Hf2CBr2 (P-3m1), spin-orbit: if heavy / Ziman's formula (on r²SCAN's electron-phonon coupling, with PBEsol's spin-orbit correction) / rise of the phonon-limited resistivity with temperature at 300 K in r2SCAN, with any correction for spin-orbit coupling 0.399 % per K
Ge/Si0.03125Ge0.875Sn0.09375, coherently strained to (001)-oriented Si0.5Ge0.5 / HSE06 + SOC / electron barrier from the first layer into the second -0.080 eV / hole barrier from the first layer into the second -0.211 eV / calculated first layer's gap 0.681 eV / calculated second layer's gap 0.390 eV
Ti2VC3 (I4/mmm) / HSE06 / density of states within about 0.4 eV of the Fermi level 0.264 states/eV per atom
Sn4As3Se (No. 12) / r²SCAN+rVV10 / elastic constant (C11) 98.7 GPa / elastic constant (C12) 56.5 GPa / elastic constant (C13) 52.1 GPa / elastic constant (C22) 107 GPa / elastic constant (C23) 41.8 GPa / elastic constant (C33) 119 GPa
Ca3Ag2Sn2P4 (P-3m1) / r²SCAN+rVV10 (remark: metallic, and in good metals electrons carry most of the heat) / bulk over shear modulus 2.37 / longitudinal sound speed 4.18 km/s / transverse sound speed 2.17 km/s / mean sound speed 2.43 km/s / Debye temperature 253 K / minimum lattice thermal conductivity 0.58 W/(m K)
CaTe (100) (Fm-3m) with a Th3P4 (100) (I-43d) overlayer / r²SCAN+rVV10 with HSE06 band edges / valence offset (film less substrate) 0.42 eV / conduction offset (film less substrate) -1.06 eV
V on CdZnTe2(001) / r²SCAN with HSE06 band edges (remark: this method failed a lab check: a barrier's change between two contacts on one III–V crystal; this method failed a lab check: a barrier's change between two nitrides or other such compounds on Si or Ge) / electron barrier 0.880 eV / hole barrier 0.597 eV
Hf2PuNa2Se6 (No. 12) / r²SCAN+rVV10 / nearest neighbours (Hf–Se) 2.69 Å / nearest neighbours (Pu–Se) 2.90 Å / nearest neighbours (Na–Se) 2.91 Å
calcite-type gallium borate, at 300 K / r²SCAN / frequency below which heat is carried in 100 nm grains (50%) 145 cm-1 / frequency below which heat is carried in 100 nm grains (90%) 332 cm-1
ZnAgZr2 (No. 123) / r²SCAN / mean Bader charge (Zr) 1.08 e / mean Bader charge (Ag) -1.07 e / mean Bader charge (Zn) -1.10 e
CrLaO4Br (No. 12) / r²SCAN / quadrupole coupling size (Cr) 11.8 MHz / highest NQR line (Cr) 6.00 MHz / field gradient Vzz (Br) 7.26 ×10²¹ V/m² / field gradient's asymmetry (Br) 0.17 / quadrupole coupling size (Br) 54.2 MHz / highest NQR line (Br) 27.2 MHz
NbRaCsS4 (No. 11) / r²SCAN+rVV10 / mean Bader basin volume (Cs) 39.0 Å³ / mean Bader basin volume (Ra) 30.9 Å³ / mean Bader basin volume (Nb) 14.1 Å³ / mean Bader basin volume (S) 35.7 Å³
Al3PdRh2Zr2Hf (No. 38) / r²SCAN (remark: metallic, and in good metals electrons carry most of the heat) / bulk over shear modulus 2.75 / longitudinal sound speed 5.38 km/s / transverse sound speed 2.66 km/s / mean sound speed 2.99 km/s / Debye temperature 344 K / minimum lattice thermal conductivity 0.89 W/(m K)
Cu3Mn (No. 221), dilute Al impurity / r²SCAN (remark: it replaces Mn; with a chemical potential of -0.18 eV for the replaced atom) / heat of solution from its element -1.01 eV
W (111) (Im-3m) covered by YNi2 (111) (Fd-3m), lattice match 2 / r²SCAN+rVV10 / work of separation 4.04 J/m² / shortest distance across 2.42 Å / contact potential -0.958 eV
SrBiO3 (C2/m) / GW (G₀W₀@r²SCAN) / calculated least direct gap 2.12 eV / quasiparticle weight at valence top 0.73 / quasiparticle weight at conduction bottom 0.75 / calculated band gap with spin-orbit coupling 1.26 eV / calculated least direct gap with spin-orbit coupling 2.07 eV
Y2GeP (No. 63) / r²SCAN / mean linear thermal expansion at 300 K in the full quasi-harmonic approximation by r2SCAN 11.0 10⁻⁶/K / share of the positive part of the expansion at 300 K that modes with a negative Grüneisen parameter cancel, by r2SCAN 0.00 % / lowest thermal expansion in any direction at 300 K by r2SCAN 3.9 10⁻⁶/K / highest thermal expansion in any direction at 300 K by r2SCAN 16.7 10⁻⁶/K
TeSe2 (No. 12), -3% biaxial strain in the (100) plane / LDA / volume 30.0 Å³ per atom
Co7NiSi16 (Fm-3m) / r²SCAN / rms displacement along one axis at 298 K (Co) 0.062 Å / rms displacement along one axis at 298 K (Ni) 0.065 Å / rms displacement along one axis at 298 K (Si) 0.067 Å
InRuHfSc (No. 99) / r²SCAN / volume 19.3 Å³ per atom
NiBaC2 (No. 38) / r²SCAN / largest longitudinal e 0.25 C/m² / largest longitudinal d 3.6 pC/N / largest shear d 5.5 pC/N / size of hydrostatic d 2.8 pC/N / largest longitudinal g 20.2 mV m/N / largest thickness coupling k2 0.2 %
CoF2 (101) (P4_2/mnm) covered by Pt (111) (Fm-3m) / r²SCAN+rVV10 / shortest distance across 2.28 Å / interface dipole 0.110 eV
PdFe3O (No. 221) / PBEsol (remark: without LO-TO splitting) / top optical phonon 592 cm⁻¹
TlAuSc2 (No. 123) / PBEsol / elastic constant C13 79.50 GPa / elastic constant C33 104.8 GPa / elastic constant C44 46.92 GPa / Poisson's ratio (Hill average) 0.343 / longitudinal speed of sound in a polycrystal 3.635 km/s / transverse speed of sound in a polycrystal 1.777 km/s